{"compound": "LiAgUF8", "space_group": "I-4m2", "method": "HISS", "remark": "doubtful: the cell and its end members may not have kept one structure", "energy of mixing from Ag2UF8 and Li2UF8 in the I4/mmm structure [meV/atom]": 27.84}